[r2SCAN] tetragonal Mg3Pd4Sn (I4/mmm): volume of the unit cell (16 atoms) = 260.0 Å³, volume per atom = 16.25 Å³
[r2SCAN] YMn6GaGe5 (P-6m2): volume of the unit cell (Z = 1) = 199.2 Å³
[rVV10] monoclinic V2Se2BrCl (Pm): volume of the conventional unit cell = 136.3 Å³, number of formula units Z = 1
[PBEsol] trigonal ordered Ga0.25Al0.75P0.25As0.75 (P3m1): volume of the unit cell (8 atoms) = 177.3 Å³
[PBE+D3(BJ)] orthorhombic silver aluminium telluride (Amm2): volume of the unit cell = 208.5 Å³, number of formula units Z = 2, volume per atom = 26.07 Å³
[PBEsol] InGaAs2 (P3m1): volume of the conventional unit cell = 203.7 Å³, number of formula units Z = 2
[HSE06] hexagonal YAuPb (P6_3/mmc): cell volume V (6 atoms) = 147.0 Å³
[PBEsol] rhombohedral V3W2 (R-3m): unit cell volume (hexagonal axes, 15 atoms) = 210.2 Å³, volume per atom = 14.02 Å³
[PBEsol] hexagonal Mg5Zn (P-6m2): unit cell volume = 125.9 Å³, number of atoms in the cell = 6, volume per atom = 20.99 Å³
[r2SCAN] rhombohedral CaVO2 (R-3m): cell volume (hexagonal axes, 12 atoms) = 137.5 Å³
[PBE] trigonal PdCo2 (P-3m1): unit cell volume = 37.72 Å³, number of formula units Z = 1, volume per atom = 12.57 Å³
[r2SCAN] monoclinic K3AgBr3I (Cm): cell volume = 577.0 Å³, number of formula units Z = 2
[r2SCAN] rhombohedral Sc2Rh3Si (R-3m): conventional cell volume (hexagonal axes) = 282.6 Å³, number of formula units Z = 3
[r2SCAN+U+rVV10] MnAu2Br6 (C2/c): unit cell volume = 1013 Å³, number of formula units Z = 4
[r2SCAN+rVV10] rhombohedral AuGeP (R3m): unit-cell volume (hexagonal axes) = 193.0 Å³, number of atoms in the cell = 9
[SevenNet-0 (machine-learned potential)] Ta2WCu (Fm-3m): unit-cell volume (16 atoms) = 259.1 Å³
[HISS+SOC] rhombohedral ordered Cd0.75Zn0.25S0.5Te0.5 (R3m): volume of the unit cell (hexagonal axes, 24 atoms) = 675.3 Å³
[PET-OMat-S (machine-learned potential)] monoclinic Sc2CuC2 (C2/m) (remark: doubtful: it relaxed to a cell whose proportions differ from the given one's by over 8%): conventional cell volume = 270.6 Å³, number of formula units Z = 4
[r2SCAN] Ir4Mg3Si (Fmmm): unit cell volume (32 atoms) = 448.0 Å³
[r2SCAN] Ba2MgS3 (Immm): unit cell volume = 334.9 Å³, number of atoms in the cell = 12, volume per atom = 27.91 Å³
[r2SCAN] SnGe2O6 (C2/c): cell volume V = 478.4 Å³, number of atoms in the cell = 36, volume per atom = 13.29 Å³
[r2SCAN] rhombohedral KTbO2 (R-3m): conventional cell volume (hexagonal axes, 12 atoms) = 194.6 Å³, volume per atom = 16.22 Å³
[LDA] orthorhombic SrCaMgP2 (Cmc2_1): cell volume V (20 atoms) = 468.6 Å³
[HSE06] trigonal calcium metaniobate (P-31m): unit cell volume = 119.6 Å³, number of atoms in the cell = 9
[HSE06] NaCl-type indium(III) phosphide: cell volume = 164.5 Å³, number of atoms in the cell = 8
[HSE06] Li2Tl2STe2Se (C2): unit cell volume = 469.8 Å³, number of atoms in the cell = 16
[rev-vdW-DF2] monoclinic In2TeS4 (C2/m): unit cell volume = 361.4 Å³, number of atoms in the cell = 14
[PBEsol] orthorhombic CaPdGa2Si (Imm2): unit cell volume (Z = 2) = 178.6 Å³
[MACE-MPA-0 (machine-learned potential)] hexagonal diiron silicide (P6_3/mmc): cell volume V = 66.90 Å³, number of atoms in the cell = 6, volume per atom = 11.15 Å³
[PBE] trigonal Nb5Mn5Si6 (P31m): unit cell volume (16 atoms) = 229.7 Å³
[AM05] monoclinic PbZn3TeSe3 (Pm): unit cell volume (Z = 1) = 213.8 Å³
[r2SCAN+D3(BJ)-ATM] Cd2Hg3S3Se2 (Imm2): cell volume V = 536.0 Å³, number of formula units Z = 2